LaSeAt in R-3m
functional: HSE06+D3(BJ)
unit cell volume (hexagonal axes, Z = 6): 658.2 Å³

Pb2BiNbO6 in P4/mmm
functional: DFT-PBE
unit cell volume (Z = 1): 156.0 Å³
volume per atom: 15.60 Å³

ScAlN2 in P4/mmm
functional: PET-OMAD-S (machine-learned potential)
unit cell volume: 39.66 Å³
number of formula units Z: 1

Cr2IrAu5 in I4/mmm
functional: MACE-MPA-0 (machine-learned potential)
unit cell volume: 269.1 Å³
number of atoms in the cell: 16

HgIn2SnAs4 in I-42m
functional: r2SCAN+rVV10
unit cell volume (Z = 2): 449.8 Å³

RaPtO3 in P6_3mc
functional: DFT-r2SCAN
unit cell volume: 164.0 Å³
number of atoms in the cell: 10

AlBN2 in Pmn2_1
functional: DFT-r2SCAN
unit cell volume (Z = 2): 64.14 Å³

Cs2MgNp2Se6 in C2/m
functional: r2SCAN+rVV10
unit cell volume (22 atoms): 742.7 Å³

Li5RuO4 in C2/m
functional: DFT-PBEsol
unit cell volume: 199.8 Å³
number of formula units Z: 2

CsCl-type IrGa in Pm-3m
functional: DFT-r2SCAN
unit cell volume: 27.72 Å³
number of formula units Z: 1

ZnBeS2 in Cm
functional: DFT-r2SCAN
unit cell volume (Z = 6): 404.2 Å³
volume per atom: 16.84 Å³

Ga3P2As in Imm2
functional: DFT-PBEsol
unit cell volume: 250.8 Å³
number of formula units Z: 2

Ni8Cu3Ga4Sn2Ge2 in R-3m
functional: DFT-r2SCAN
unit cell volume (hexagonal axes, Z = 3): 774.6 Å³

Sr2La6LiMg3 in I4mm
functional: PET-OMat-S (machine-learned potential)
unit cell volume: 858.7 Å³
number of formula units Z: 2

Zr2Co2NiCuAl2 in R3m
functional: DFT-PBEsol
unit cell volume (hexagonal axes, 24 atoms): 333.1 Å³

alpha-GeSe in Pnma
functional: DFT (LDA)
remark: doubtful: it relaxed to a cell whose proportions differ from the given one's by over 8%
unit cell volume: 172.0 Å³
number of formula units Z: 4

K2Ti2O3Se2 in C2/m
functional: DFT-HSE06
unit cell volume: 371.9 Å³
number of formula units Z: 2
volume per atom: 20.66 Å³

Y2O2BrI in P4mm
functional: r2SCAN+D3(BJ)-ATM
unit cell volume (6 atoms): 132.9 Å³

Li2Tl2PuSe4 in C2/m
functional: r2SCAN+rVV10
unit cell volume: 457.0 Å³
number of atoms in the cell: 18
volume per atom: 25.39 Å³

CaMnF6 in R-3
functional: OFR2
unit cell volume (hexagonal axes): 318.4 Å³
number of formula units Z: 3

ordered Ta1.5Nb0.5O5 in Pm
functional: DFT-r2SCAN
unit cell volume (14 atoms): 241.8 Å³

AlBP2 in P-6m2
functional: DFT (LDA)
unit cell volume: 79.57 Å³
number of atoms in the cell: 4

Fe2Pd5Ni3 in C2/m
functional: EAM (force field)
unit cell volume: 264.3 Å³
number of formula units Z: 2

MnCo2PdN in P4/mmm
functional: DFT-PBE
unit cell volume: 56.75 Å³
number of atoms in the cell: 5